First-principles data

r²SCAN and r²SCAN+rVV10 run on CdMgSe2 [Cm] finished: ε∞ = 5.14, vibrational part of the static dielectric constant = 2.81, refractive index = 2.27, optical birefringence = 0.029, sub-bandgap reflectance = 0.150, electronic polarisability = 15.1 Å³ per formula unit
r²SCAN+rVV10 run on Cl6Na2Ti [R-3] finished: volume = 23.8 A^3/atom
DFT-r2SCAN run on CuNi2S2Se [Cmc2_1] finished: ρλ along the worst axis = 70.1 ×10⁻¹⁶ Ω m²
r²SCAN + spin-orbit coupling run on Ba2BrP7 [P2_1/m] finished: Seebeck coefficient α (undoped, direction of maximum σ, T = 900 K) = 491 μV K⁻¹, 900 K undoped thermopower along the axis of second-highest σ = -806 μV K⁻¹, S (undoped, third-best conducting axis, 900 K) = -1013 μV K⁻¹